We ran DFT (r2SCAN) on TlAgMgCdSe₄ (I4̄) and found that its unit cell volume (16 atoms) is 453.8 Å³ and its volume per atom is 28.36 Å³.